Computed values

YPdGa4 in Cmcm
functional: DFT (r2SCAN)
ħω_p: 4.56 eV
r.m.s. Fermi speed: 7.24 ×10⁵ m/s
resistivity–mean free path product (ρλ): 18.5 ×10⁻¹⁶ Ω m²
lowest plasma frequency ω_p: 3.58 eV
maximum Drude plasma frequency: 5.34 eV
product of resistivity and electron mean free path along the most favourable axis: 14.2 ×10⁻¹⁶ Ω m²

Ti2CuZn in Fm-3m
functional: DFT (r2SCAN)
g(E_F): 0.79 per eV per atom

Zn2GeF6 in P-31m
functional: DFT (r2SCAN)
magnitude of the Ge quadrupole coupling constant: 1.08 MHz
max. NQR freq. (Ge): 0.179 MHz
main component V_zz of the EFG tensor at F: -7.57 ×10²¹ V/m²
η of the EFG at F: 0.38

natisite-type lithium vanadyl silicate
functional: r2SCAN+U
B/G: 1.69
speed of longitudinal sound waves: 7.98 km s⁻¹
shear wave velocity: 4.59 km s⁻¹
Debye velocity: 5.10 km s⁻¹
T_D: 706 K
minimal lattice thermal conductivity (k_min): 2.1 W m-1 K-1